K2PbCu(NO2)6 [Fmmm] by r2SCAN+U -> electric field gradient V_zz at Cu -15.6 ×10²¹ V/m², copper electric field gradient (EFG) asymmetry parameter 0.15, magnitude of the Cu quadrupole coupling constant 82.9 MHz, highest zero-field quadrupole resonance frequency of the Cu nuclei 41.6 MHz
tetragonal iron gallium germanide Fe6GaGe [P4/mmm] by r²SCAN -> electric field gradient V_zz at Ga 0.07 ×10²¹ V/m², gallium electric field gradient (EFG) asymmetry parameter 0.00, magnitude of the Ga quadrupole coupling constant 0.281 MHz, highest zero-field quadrupole resonance frequency of the Ga nuclei 0.140 MHz, electric field gradient V_zz at Ge 0.12 ×10²¹ V/m², germanium electric field gradient (EFG) asymmetry parameter 0.00
orthorhombic scandium rhodium germanide Sc4Rh3Ge [Pmmm] by r²SCAN -> electric field gradient V_zz at Ge -2.43 ×10²¹ V/m², germanium electric field gradient (EFG) asymmetry parameter 0.20, magnitude of the Ge quadrupole coupling constant 11.5 MHz, highest zero-field quadrupole resonance frequency of the Ge nuclei 1.91 MHz
BiSn3Se6 [P21/m] by r2SCAN+rVV10 -> electric field gradient V_zz at Bi -11.1 ×10²¹ V/m², bismuth electric field gradient (EFG) asymmetry parameter 0.40, magnitude of the Bi quadrupole coupling constant 113 MHz, highest zero-field quadrupole resonance frequency of the Bi nuclei 18.6 MHz
TaMnB2 [Pnma] by r²SCAN -> electric field gradient V_zz at Ta 13.8 ×10²¹ V/m², tantalum electric field gradient (EFG) asymmetry parameter 0.30, magnitude of the Ta quadrupole coupling constant 1061 MHz, highest zero-field quadrupole resonance frequency of the Ta nuclei 225 MHz, electric field gradient V_zz at Mn -2.74 ×10²¹ V/m², manganese electric field gradient (EFG) asymmetry parameter 0.70
rhombohedral intermetallic Hf3ZrAl8 [R3m] by r²SCAN -> electric field gradient V_zz at Zr 0.28 ×10²¹ V/m², zirconium electric field gradient (EFG) asymmetry parameter 0.00, magnitude of the Zr quadrupole coupling constant 1.21 MHz, highest zero-field quadrupole resonance frequency of the Zr nuclei 0.363 MHz
rhombohedral hafnium zirconium sulfide HfZr3S8 [R-3m] by r2SCAN+rVV10 -> electric field gradient V_zz at Hf -1.41 ×10²¹ V/m², hafnium electric field gradient (EFG) asymmetry parameter 0.00, magnitude of the Hf quadrupole coupling constant 115 MHz, highest zero-field quadrupole resonance frequency of the Hf nuclei 24.5 MHz, electric field gradient V_zz at Zr -0.50 ×10²¹ V/m², zirconium electric field gradient (EFG) asymmetry parameter 0.75
tetragonal intermetallic Sc2MgRh4Al [P4/mmm] by r²SCAN -> electric field gradient V_zz at Al -0.09 ×10²¹ V/m², aluminum electric field gradient (EFG) asymmetry parameter 0.00, magnitude of the Al quadrupole coupling constant 0.321 MHz, highest zero-field quadrupole resonance frequency of the Al nuclei 0.096 MHz
triclinic C14H6Br4F4I2N6 [P-1] by r2SCAN+rVV10 -> electric field gradient V_zz at I 129 ×10²¹ V/m², iodine electric field gradient (EFG) asymmetry parameter 0.10, magnitude of the I quadrupole coupling constant 2149 MHz, highest zero-field quadrupole resonance frequency of the I nuclei 644 MHz
CuAu-type BiNa by r2SCAN+rVV10 -> electric field gradient V_zz at Na -0.37 ×10²¹ V/m², sodium electric field gradient (EFG) asymmetry parameter 0.00, magnitude of the Na quadrupole coupling constant 0.921 MHz, highest zero-field quadrupole resonance frequency of the Na nuclei 0.460 MHz, electric field gradient V_zz at Bi -77.9 ×10²¹ V/m², bismuth electric field gradient (EFG) asymmetry parameter 0.00
monoclinic intermetallic Ba2RhZn [P2_1/m] by r²SCAN -> electric field gradient V_zz at Rh 4.80 ×10²¹ V/m², rhodium electric field gradient (EFG) asymmetry parameter 0.24, electric field gradient V_zz at Zn -6.72 ×10²¹ V/m², zinc electric field gradient (EFG) asymmetry parameter 0.99, magnitude of the Zn quadrupole coupling constant 19.8 MHz, highest zero-field quadrupole resonance frequency of the Zn nuclei 5.26 MHz
tetragonal intermetallic ScCo5Al4 [P4/mmm] by r²SCAN -> electric field gradient V_zz at Sc -2.24 ×10²¹ V/m², scandium electric field gradient (EFG) asymmetry parameter 0.54, magnitude of the Sc quadrupole coupling constant 11.9 MHz, highest zero-field quadrupole resonance frequency of the Sc nuclei 2.47 MHz